Simulation summary

With HSE06, we obtain for Tl$_2$Cu$_2$NiF$_6$ (C2/m, No. 12) a calculated minimum direct band gap of 3.15 eV and a calculated fundamental gap including spin–orbit effects of 2.94 eV.
With r2SCAN, we obtain for DyZnPO (R-3m) a per-atom electron population of the occupied Dy(5d) states of 1.5, an occupied Dy 5d band center relative to the valence band maximum of -4.69 eV, a per-atom electron population of the occupied Zn(3d) states of 10, an occupied Zn 3d band center relative to the valence band maximum of -7.50 eV, a per-atom electron population of the occupied P(3p) states of 4.6 and an occupied P 3p band center relative to the valence band maximum of -3.05 eV.